| compound | space group | functional | cell volume V (Z = 1) [Å³] |
|---|---|---|---|
| Ba₅Mg | P6̄2m | DFT-PBEsol | 294.6 |